DFT results

## orthorhombic Na2AlBr5 in Cmcm
r²SCAN+rVV10 results
nearest neighbours (Al–Br): 2.40 Å
nearest neighbours (Na–Br): 2.84 Å

## monoclinic ZnAl2Br8 in C2/m
r²SCAN+rVV10 results
nearest neighbours (Al–Br): 2.26 Å
nearest neighbours (Zn–Br): 2.59 Å

## monoclinic C17H16ClCuN3O2 in P2_1
r²SCAN+rVV10 results
nearest neighbours (Cu–Cl): 2.24 Å

## YPd4Al in Cmmm
r2SCAN results
nearest neighbours (Pd–Al): 2.54 Å
nearest neighbours (Y–Pd): 2.91 Å

## monoclinic Eu(OH)2I in P2_1/m
r²SCAN+rVV10 results
nearest neighbours (O–H): 0.97 Å
nearest neighbours (Eu–O): 2.38 Å
nearest neighbours (H–I): 2.82 Å

## monoclinic FeRh6Al in C2/m
r2SCAN results
nearest neighbours (Fe–Rh): 2.66 Å
nearest neighbours (Rh–Al): 2.66 Å
nearest neighbours (Rh–Rh): 2.66 Å

## monoclinic Mg3Au4In7 in C2/m
r2SCAN results
nearest neighbours (Au–In): 2.75 Å
nearest neighbours (Mg–Au): 2.77 Å
nearest neighbours (In–In): 3.09 Å

## tetragonal UFeGeN in P4/nmm
r2SCAN results
nearest neighbours (U–N): 2.25 Å
nearest neighbours (Fe–Ge): 2.45 Å

## monoclinic Ag2Sc2NpSe6 in C2/m
r²SCAN+rVV10 results
nearest neighbours (Ag–Se): 2.65 Å
nearest neighbours (Sc–Se): 2.71 Å
nearest neighbours (Np–Se): 2.83 Å

## ScCu2Ga in P63/mmc
r2SCAN results
nearest neighbours (Cu–Ga): 2.51 Å
nearest neighbours (Sc–Cu): 2.70 Å

## hexagonal Rb3CoO3 in P6_3/m
r²SCAN+U results
nearest neighbours (Co–O): 1.77 Å
nearest neighbours (Rb–O): 2.82 Å

## Hf3Ti3In2 in Pmmm
r2SCAN results
nearest neighbours (Hf–Ti): 2.97 Å
nearest neighbours (Ti–In): 3.00 Å
nearest neighbours (Hf–In): 3.06 Å

## Pd8GaSe2 in P-1
r2SCAN results
nearest neighbours (Pd–Se): 2.45 Å
nearest neighbours (Pd–Ga): 2.53 Å

## tetragonal SrIr2Si2 in P4/nmm
r2SCAN results
nearest neighbours (Ir–Si): 2.43 Å
nearest neighbours (Sr–Ir): 3.20 Å

## monoclinic VTe2 in C2/m
r²SCAN+rVV10 results
nearest neighbours (V–Te): 2.60 Å

## monoclinic BaAg2SiTe3S in Cm
r²SCAN+rVV10 results
nearest neighbours (Si–S): 2.11 Å
nearest neighbours (Si–Te): 2.51 Å
nearest neighbours (Ag–S): 2.66 Å
nearest neighbours (Ba–S): 3.25 Å

## colemanite (CaB3O4(OH)3·H2O)
r2SCAN results
nearest neighbours (H–O): 0.97 Å
nearest neighbours (B–O): 1.36 Å
nearest neighbours (Ca–O): 2.33 Å

## Co3Mn3Sb2O16 in P1
r²SCAN+U results
nearest neighbours (Co–O): 1.85 Å
nearest neighbours (Mn–O): 1.87 Å
nearest neighbours (Sb–O): 1.95 Å

## triclinic C13H10AgF3N4O3S in P-1
r²SCAN+rVV10 results
nearest neighbours (C–H): 1.08 Å
nearest neighbours (C–N): 1.28 Å
nearest neighbours (C–F): 1.34 Å
nearest neighbours (C–C): 1.38 Å
nearest neighbours (O–S): 1.45 Å
nearest neighbours (Ag–N): 2.13 Å

## monoclinic SrB2Se4 in P2_1/c
r2SCAN results
nearest neighbours (B–Se): 2.02 Å
nearest neighbours (Sr–Se): 3.11 Å

## orthorhombic Y2MnN3 in Immm
r2SCAN results
nearest neighbours (Mn–N): 1.87 Å
nearest neighbours (Y–N): 2.32 Å

## rhombohedral ZnSbF6 in R-3
r2SCAN results
nearest neighbours (Zn–F): 2.02 Å
nearest neighbours (Sb–F): 2.04 Å

## orthorhombic BaPtBi in Imma
r²SCAN+rVV10 results
nearest neighbours (Pt–Bi): 2.75 Å
nearest neighbours (Pt–Pt): 2.75 Å
nearest neighbours (Ba–Pt): 3.30 Å

## Ba2PdZn6Ga in R-3m
r2SCAN results
nearest neighbours (Pd–Zn): 2.45 Å
nearest neighbours (Zn–Ga): 2.60 Å
nearest neighbours (Ba–Zn): 3.41 Å